Calculated properties

Q: What does r²SCAN+rVV10 give for C<sub>8</sub>H<sub>6</sub>ClF<sub>3</sub>N<sub>2</sub>O<sub>4</sub> in P-1, No. 2?
A: The volume of the unit cell (Z = 2) is 505.0 Å³ and the volume per atom is 10.52 Å³.

Q: What does r²SCAN+rVV10 give for KCu<sub>3</sub>S<sub>2</sub> in R-3m, No. 166?
A: The cell volume (hexagonal axes) is 426.1 Å³ and the number of atoms in the cell is 18.